Calculated properties

[r2SCAN meta-GGA] Tl2TiO3 (thallium titanium oxide) (Pnma, no. 62): unit-cell volume = 464.2 Å³, number of formula units Z = 4
[AM05] NaLaZr2O6 (sodium lanthanum zirconium oxide) (Fm-3m, no. 225): cell volume V = 556.3 Å³, number of formula units Z = 4
[HSE06 hybrid DFT] A15 Ta3Au: unit cell volume = 140.9 Å³, number of atoms in the cell = 8
[EAM (force field)] Ta2WNi (P4/mmm): volume of the unit cell (Z = 1) = 61.99 Å³
[r2SCAN meta-GGA] Ca-Ag-Al compound CaAgAl3 (I4mm, no. 107): conventional cell volume (10 atoms) = 204.3 Å³, volume per atom = 20.43 Å³
[PET-MAD-S 1.6 (machine-learned potential)] ScZr2Zn6 (P6/mmm): unit cell volume = 153.3 Å³, number of atoms in the cell = 9, volume per atom = 17.04 Å³
[r2SCAN+rVV10] SbTe2 (C2/m): unit-cell volume (12 atoms) = 425.4 Å³
[PET-OMat-S (machine-learned potential)] L10 NiPd (P4/mmm): unit-cell volume (Z = 1) = 26.35 Å³, volume per atom = 13.17 Å³
[r2SCAN+D4] Li6Ir7Te14 (lithium iridium telluride) (P-3m1, no. 164): volume of the unit cell = 586.4 Å³, number of formula units Z = 1
[r2SCAN meta-GGA] CsKPdBr4 (cesium potassium palladium bromide) (Pmmm, no. 47): unit-cell volume (Z = 1) = 269.5 Å³
[r2SCAN meta-GGA] CaMgSi (P-62m): cell volume V = 204.1 Å³, number of atoms in the cell = 9, volume per atom = 22.68 Å³
[r2SCAN meta-GGA] Ag-Ga compound AgGa (P-6m2, no. 187): unit cell volume (Z = 1) = 33.96 Å³, volume per atom = 16.98 Å³
[MS-B86bl] Nb-In-Ga compound Nb6InGa (Pm-3, no. 200): unit-cell volume (8 atoms) = 142.3 Å³, volume per atom = 17.78 Å³
[vdW-DF-cx] W4S3Te5 (Pm): cell volume V = 286.0 Å³, number of formula units Z = 1
[DFT (PBEsol)] Ta-Mo compound Ta4Mo3 (P6/mmm, no. 191): cell volume = 119.7 Å³, number of atoms in the cell = 7
[DFT (PBEsol)] Co5O8 (F-43m): unit cell volume (Z = 4) = 504.0 Å³, volume per atom = 9.693 Å³